r²SCAN+rVV10 run on Sb₃Se₄ (R-3m, rhombohedral) (remark: elastically unstable) finished: density = 5.97 g/cm³
r²SCAN+rVV10 run on amorphous zirconium germanium oxide (Ge/(Zr+Ge) = 0.48) (remark: a learned potential made the glass) finished: density = 4.841 g/cm³, Young's modulus = 98.538 GPa, mean coordination of the cations = 5.470, mean bond length = 1.992 Å, formation energy = -2.718 eV/atom
r2SCAN meta-GGA run on Sr₂La₂CoRh (Amm2, orthorhombic), 1/1 SL finished: density = 5.306 g/cm³, mean distance to the nearest neighbour = 3.027 Å, lattice constant a = 4.095 Å, lattice constant b = 3.941 Å, lattice constant c = 23.85 Å, mean distance from Co to its 2 nearest neighbours = 2.831 Å
r²SCAN+rVV10 run on Bi₃₁MoAs₁₆S₃₂ (Pm, monoclinic) finished: density = 7.14 g/cm³, energy above competing phases = 39 meV/atom, cohesive energy = 3.20 eV/atom
r²SCAN+rVV10 run on amorphous Si-La-B-O-N (cation ratio Si:La:B = 78:16:6, N/(N+O) = 0.44) (remark: a learned potential made the glass) finished: density = 3.415 g/cm³, Young's modulus = 117.887 GPa, mean coordination of the cations = 4.361, mean bond length = 1.890 Å, formation energy = -2.166 eV/atom
r²SCAN+rVV10 run on ordered Hg₀.₇₅Cd₀.₂₅Te (P-43m, cubic) finished: density = 7.31 g/cm³, energy above competing phases = 4 meV/atom, cohesive energy = 1.92 eV/atom
r2SCAN meta-GGA run on CaNiO₃ (Cmcm, orthorhombic) finished: density = 4.90 g/cm³, energy above competing phases = 86 meV/atom, cohesive energy = 4.89 eV/atom
r2SCAN meta-GGA run on amorphous Co73Zr20Cr7 (remark: a learned potential made the glass) finished: density = 8.10 g/cm³
r2SCAN meta-GGA run on CaMgFeTe₃ (P2₁/m, monoclinic) finished: density = 4.49 g/cm³, energy above competing phases = 58 meV/atom, cohesive energy = 3.53 eV/atom, states at Fermi level = 0.11 per eV per atom
r²SCAN+rVV10 run on orthorhombic palladium disulfide finished: density = 4.95 g/cm³, energy above competing phases = -30 meV/atom, cohesive energy = 3.88 eV/atom [measured: density = 4.71 g/cm³ (orthorhombic)]
r2SCAN meta-GGA run on MnFeSi2Te2 (C2/m) finished: density = 5.93 g/cm³, energy above competing phases = 252 meV/atom, cohesive energy = 3.72 eV/atom, states at Fermi level = 0.21 per eV per atom
r²SCAN+rVV10 run on Cu10Al6TiTe16 (I-43m) finished: density = 5.57 g/cm³, energy above competing phases = 2 meV/atom, cohesive energy = 3.66 eV/atom
a learned potential run on amorphous Ge–Si–Sb–Te–S (24 at.% Ge, 6 at.% Si, 22 at.% Sb, 34.6 at.% Te and 13.4 at.% S) finished: density = 4.977 g/cm³, number density = 31.78 atoms/nm³, mean coordination = 3.016
r2SCAN meta-GGA run on Ca₂MnGeO₆ (P2₁/c, monoclinic) finished: density = 4.87 g/cm³, energy above competing phases = 46 meV/atom, cohesive energy = 5.36 eV/atom
r2SCAN meta-GGA run on Ca₅Si₂N₆ (C2/c, monoclinic) finished: density = 3.07 g/cm³, energy above competing phases = -31 meV/atom, cohesive energy = 5.08 eV/atom
r2SCAN meta-GGA run on Cs₄CdSbAs (R3m, rhombohedral) finished: density = 3.81 g/cm³, energy above competing phases = 3 meV/atom, cohesive energy = 1.88 eV/atom
r²SCAN+rVV10 run on Y₈TiN₆ (R-3, rhombohedral) finished: density = 5.36 g/cm³, energy above competing phases = 133 meV/atom, cohesive energy = 6.07 eV/atom
r2SCAN meta-GGA run on Ra2BiNbO6 (R-3) finished: density = 8.65 g/cm³
r2SCAN meta-GGA run on LaRuGeH (P4/nmm, tetragonal) finished: density = 7.51 g/cm³, energy above competing phases = -20 meV/atom, cohesive energy = 4.87 eV/atom, states at Fermi level = 0.28 per eV per atom
r2SCAN meta-GGA run on Ti₂Ni₂Si₃ (Cmcm, orthorhombic) finished: density = 5.31 g/cm³, energy above competing phases = 87 meV/atom, cohesive energy = 5.34 eV/atom, states at Fermi level = 0.52 per eV per atom
r2SCAN meta-GGA run on Sc6Zr2O (C2/m) finished: density = 4.05 g/cm³
r²SCAN+U run on KCrF6 (R-3) finished: density = 3.09 g/cm³, energy above competing phases = -51 meV/atom
r2SCAN meta-GGA run on W₃SiN₆ (P3, trigonal) finished: density = 10.25 g/cm³, energy above competing phases = 18 meV/atom, cohesive energy = 6.45 eV/atom, states at Fermi level = 0.01 per eV per atom
r2SCAN meta-GGA run on CaLa(O₂)₂F (Cmcm, orthorhombic) finished: density = 4.66 g/cm³, energy above competing phases = 120 meV/atom, cohesive energy = 5.21 eV/atom